Calculated properties

- KCu$_3$CdC$_6$N$_6$ (C2): DFT-r2SCAN unit-cell volume 657.2 Å³, number of atoms in the cell 34
- AgGeBO$_4$ (I-4): DFT-r2SCAN unit-cell volume (14 atoms) 167.0 Å³